1. Nb5Ru (P4/mmm): r²SCAN E_form -0.16 eV/atom
2. Lu2CrAlO6 (P4/mmm, no. 123): WC+U (remark: not the ground state) largest local spin magnetic moment μ_spin 2.510 Bohr magnetons
3. SrMg2WN4 (Pmn21, no. 31), at 600 K: r²SCAN phonon thermal conductivity in the a direction inside one 100 nm grain 3.9 W m⁻¹ K⁻¹, phonon thermal conductivity in the b direction inside one 100 nm grain 2.1 W m⁻¹ K⁻¹, phonon thermal conductivity in the c direction inside one 100 nm grain 2.9 W m⁻¹ K⁻¹
4. half-Heusler MnAuSn: r²SCAN mean Bader charge on manganese atoms 0.92 e, mean Bader charge on gold atoms -1.34 e, mean Bader charge on tin atoms 0.42 e
5. SrAu2In (R-3m): HSE softest optical mode frequency at q = 0 (negative if unstable) 51.12 1/cm
6. Lu2CCl2 (R-3m), at 2 GPa: TASK (remark: doubtful) hole effective mass (harmonic mean over directions) 1.046 m_0
7. cobalt aluminide (110)/SrO-terminated cubic perovskite-structured strontium titanate (001) interface: r2SCAN+rVV10 (remark: this method failed a lab check: a work of adhesion's change between two substrates) interface separation energy 0.880 J m⁻², effective work of adhesion min(W_sep, 2γ_metal) 0.882 J m⁻², contact angle θ 132 deg
8. SnPO4 (C2/c, no. 15): HSE computed E_g 4.81 eV
9. Na3Ca2BiO6 (Fddd, no. 70): r²SCAN rms vibrational amplitude of sodium along a single axis at T = 298 K 0.110 Å, rms vibrational amplitude of calcium along a single axis at T = 298 K 0.077 Å, rms vibrational amplitude of bismuth along a single axis at T = 298 K 0.062 Å, rms vibrational amplitude of oxygen along a single axis at T = 298 K 0.082 Å
10. nickel molybdate (NiMoO4) (Cmcm, no. 63): r2SCAN+U shear modulus 45.8 GPa, Young's modulus E 114 GPa, Poisson's ratio ν 0.25, density 4.77 g/cc, modulus of hydrostatic compression 70.6 GPa, universal anisotropic index 0.40
11. Hf3Co8Ni (R3m, no. 160): r²SCAN (remark: metallic, and in good metals electrons carry most of the heat) bulk-to-shear modulus ratio 2.86, longitudinal wave velocity 4.86 km s⁻¹, shear sound velocity 2.37 km s⁻¹, average sound velocity 2.67 km s⁻¹, Debye temperature 337 K, amorphous limit of the lattice thermal conductivity 0.96 W m⁻¹ K⁻¹
12. Sr2Pd2Bi (Immm, no. 71): r2SCAN+rVV10 (remark: metallic, and in good metals electrons carry most of the heat) bulk-to-shear modulus ratio 2.79, longitudinal wave velocity 3.39 km s⁻¹, shear sound velocity 1.67 km s⁻¹, average sound velocity 1.88 km s⁻¹, Debye temperature 189 K, amorphous limit of the lattice thermal conductivity 0.43 W m⁻¹ K⁻¹
13. Ba3Ag3In8 (C2/m): r²SCAN ω_p 3.20 eV, r.m.s. Fermi speed 4.77 ×10⁵ m/s, λ × ρ_0 25.3 ×10⁻¹⁶ Ω m², lowest free-carrier plasma energy 2.81 eV, ħω_p (max) 3.78 eV, resistivity–mean free path product along the best axis 19.2 ×10⁻¹⁶ Ω m²
14. (310)-oriented Mg2NiRh5B2 surface (P4/mbm, no. 127): r²SCAN surface energy per unit area 2.10 J m⁻²
15. YPSe (Pnma, no. 62): r²SCAN E_above_hull 30 meV per atom, cohesive energy (E_coh) 4.97 eV/atom, density 5.19 g/cc
16. Ca4TeS3 (Pm-3m): the RPA on formation and cohesion (on r2SCAN's orbitals) cohesive energy E_coh from ACFDT-RPA 4.29 eV/atom, ACFDT-RPA formation energy -2.21 eV/atom
17. amorphous Sb25Si6Te69: r2SCAN with HSE06's shift (remark: a learned potential made the glass; this method failed a lab check: Tauc gap, between like materials) computed E_g (Tauc) 0.774 eV
18. Ba2CaRhO6 (Fm-3m): r²SCAN net magnetization 0.00 μB/atom
19. Zr5NbRu6 (Immm, no. 71): r²SCAN n(Zr 4d) per atom summed over filled states 2.9, E_F-referenced center of mass of the occupied Zr 4d partial DOS -3.19 eV, n(Nb 4d) per atom summed over filled states 4.0, E_F-referenced center of mass of the occupied Nb 4d partial DOS -3.31 eV, n(Ru 4d) per atom summed over filled states 7.4, E_F-referenced center of mass of the occupied Ru 4d partial DOS -3.09 eV
20. Pt3Sn(111)/B-type pentoxide-structured niobium pentoxide (100) interface: r2SCAN+rVV10 (remark: this method failed a lab check: a work of adhesion's change between two substrates) interface separation energy 0.99 J m⁻², effective work of adhesion min(W_sep, 2γ_metal) 0.99 J m⁻², contact angle θ 115 deg
21. CaCuIn2 (Cmcm): r²SCAN rms vibrational amplitude of calcium along a single axis at T = 298 K 0.107 Å, rms vibrational amplitude of copper along a single axis at T = 298 K 0.104 Å, rms vibrational amplitude of indium along a single axis at T = 298 K 0.099 Å
22. niningerite (magnesium sulfide), vanadium on the magnesium site: r2SCAN with HSE06 band edges unpaired electron count at charge +2 1, unpaired electron count at charge +1 2, unpaired electron count at charge 0 3
23. SrAuScS3 (P21/m, no. 11): r²SCAN mean Bader charge on strontium atoms 1.54 e, mean Bader charge on gold atoms -0.01 e, mean Bader charge on scandium atoms 1.88 e, mean Bader charge on sulfur atoms -1.14 e
24. (111)-oriented pyrochlore calcium pyrotantalate surface: r²SCAN (remark: may be polar) surface energy per unit area 2.23 J m⁻²
25. SrMoF6 (C2/m, no. 12): r2SCAN+U electron m* (∥ b) 4.1 m_0, electron effective mass along c 4.9 m_0
26. CrMnFe (I4mm, no. 107): r²SCAN average imaginary part of the interband relative permittivity (800–2500 nm) 28
27. CaSc2O4 (Pnma): r2SCAN+U ΔSCF, scaled to measurement estimated position of the lowest-energy 4f–5d absorption of trivalent cerium 2.67 eV
28. (001)-oriented Zr6N2O surface (Pnnm, no. 58), 4.9 Å film: GGA-PBEsol surface energy per unit area 2.29 J m⁻²
29. V3Cr2Ru (P4/mmm, no. 123): r²SCAN average imaginary part of the interband relative permittivity (800–2500 nm) 27
30. MnFeB3 (Cmcm, no. 63): r²SCAN volume dependence of the magnetic moment, ∂ln m/∂ln V 1.44, modulus of hydrostatic compression 219 GPa
31. K8Sb2Te (Immm, no. 71): r²SCAN r2SCAN band gap before spin-orbit correction 1.07 eV
32. SrCa2N2 (P-3m1, no. 164), at 300 K: r²SCAN wavenumber below which vibrational modes carry 50% of the heat current 83 1/cm, wavenumber below which vibrational modes carry 90% of the heat current 318 1/cm